Simulation summary

DFT (PBEsol) run on H6FeO3F3 [#160] (remark: not the ground state; doubtful) finished: conventional cell volume (hexagonal axes, 39 atoms) = 373.9 Å³
DFT (r2SCAN) run on Li7VN4 [#137] finished: conventional cell volume = 217.9 Å³, number of atoms in the cell = 24